Calculated properties

Calculations on Fe₂PtCu [Pmmn] with r²SCAN yield a states at Fermi level with spin-orbit coupling of 0.49 per eV per atom and a cohesive energy with spin-orbit coupling of 4.68 eV/atom.
Calculations on Ta₂WCu [Fm-3m] with SevenNet-0 (machine-learned potential) yield a longitudinal speed of sound in a polycrystal of 3.815 km/s, a transverse speed of sound in a polycrystal of 1.095 km/s and an elastic Debye temperature of 147.0 K.